## AgCuS (Pnma, #62)
r²SCAN results
EFG tensor eigenvalue Vzz for S: 3.98 ×10²¹ V/m²
EFG asymmetry parameter η at the S site: 0.64
unsigned quadrupole coupling constant (QCC) of S: 6.68 MHz
highest-frequency S NQR line: 3.56 MHz

## Co2RhZn2 (I4/mmm, #139), double counting: fixed, bands: r2scan, kelvin: 600
r2SCAN+DMFT at 600 K with a fixed double counting results
magnetic-ion character at the poorer band edge in DMFT, set to 0 if gapless or if a wide band determines the gap: 0.00 %

## ordered Mg0.25Zn0.75S (I-42m, #121), S antisite on the Zn site, site 4d at 0 0.5 0.25
r2SCAN with HSE06 band edges results
remark: further charges may be stable
emission FWHM at 300 K for hole capture in charge state -1: 0.51 eV

## CsKAgI3 (P2_1/m, #11)
r2SCAN+rVV10 results
hull distance: 27 meV atom⁻¹
crystal binding energy relative to isolated atoms: 2.77 eV per atom
theoretical density: 4.19 g/cm3
formation energy with SOC: -1.219 eV per atom

## Sr2Ti2Sb2OF2 (I4/mmm, #139), O(1s) photoemission peak, reference: IrO2, in space group 136
r²SCAN results
binding energy with respect to EF: 530.76 eV
binding energy shift ΔEB: 0.76 eV
core-level shift excluding final-state screening: 0.27 eV
core-level shift due to final-state effects: 0.49 eV

## CsTmZnS3 (Cmcm, #63)
r2SCAN+rVV10 results
per-atom electron population of the occupied Cs(5p) states: 6.0
occupied Cs 5p band centre relative to the VBM: -7.56 eV
per-atom electron population of the occupied Tm(5d) states: 1.9
per-atom electron population of the occupied Zn(3d) states: 10
occupied Zn 3d band centre relative to the VBM: -6.12 eV
per-atom electron population of the occupied S(3p) states: 5.0

## SrYZn4 (P6/mmm, #191)
r²SCAN results
plasma energy: 3.95 eV
RMS Fermi velocity: 5.16 ×10⁵ m/s
ρλ: 17.8 ×10⁻¹⁶ Ω m²
minimum plasma frequency: 2.82 eV
maximum plasma energy ħω_p: 4.41 eV
electrical resistivity times electron mean free path (ρ·λ) for transport along the best axis: 15.0 ×10⁻¹⁶ Ω m²

## TaRuRhAl (F-43m, #216)
r²SCAN results
elastic constant C11: 235 GPa
elastic constant C12: 238 GPa
elastic constant C44: 113 GPa

## TiSi3C4 (P-4m2), at 4 GPa
r²SCAN results
lowest optical phonon frequency at Γ (imaginary shown as negative): 186.2 cm⁻¹
direction-averaged lattice contribution to the thermal conductivity at 300 K: 139.4 W/mK
κL (⊥ c, 300 K): 175.1 W/mK
phonon thermal conductivity along the c-axis at 300 K: 68.00 W/mK
Tr(κL)/3 at 300 K with zero isotopic mass variance: 157.8 W/mK

## NbCrCo (Amm2, #38)
r²SCAN results
magnetic moment per atom: 0.6 μ_B/atom

## SrPdZn (Pnma, #62)
r²SCAN results
lattice vibrational free energy at 50 K: 19 meV atom⁻¹
lattice vibrational free energy at 100 K: 12 meV atom⁻¹
lattice vibrational free energy at 200 K: -16 meV atom⁻¹
lattice vibrational free energy at 298 K: -55 meV atom⁻¹
lattice vibrational free energy at 600 K: -221 meV atom⁻¹
lattice vibrational free energy at 1000 K: -502 meV atom⁻¹

## a-(Ta2O5)0.418(GeO2)0.582
r2SCAN with HSE06's shift results
remark: a learned potential made the glass
theoretical Tauc optical gap: 4.886 eV
real part of the refractive index at 633 nm: 1.932

## ordered PbI1.5Br0.5 (P6_3mc, #186)
r2SCAN shifted to the HSE06 gap + spin-orbit coupling results
long-wavelength index of refraction: 2.50
high-frequency relative permittivity: 6.27
index of refraction n for 589 nm light: 2.84
long-wavelength birefringence: 0.093
double refraction for 589 nm light: 0.214
threshold energy for direct absorption of 1 per micrometer: 2.23 eV

## Fd-3m Mg2GeO4(110) on F-43m BeTe(110)
r2SCAN+rVV10 results
work of separation (WoS): 2.09 J/m^2
d_min (film–substrate): 1.47 Å
interfacial dipole shift: 0.300 eV

## Zr2RhB6 (Pbam, #55)
r²SCAN results
absorption cross section per unit volume of a small sphere in water from 400 to 700 nm: 13 μm²/μm³
absorption cross section per unit volume of a small sphere in water from 700 to 1350 nm: 5.8 μm²/μm³

## MoO3(100) [Pnma]/KGa3(112) [I-4m2] stack
r2SCAN+rVV10 results
work of separation (WoS): 1.36 J/m^2
d_min (film–substrate): 1.83 Å
interfacial dipole shift: 3.01 eV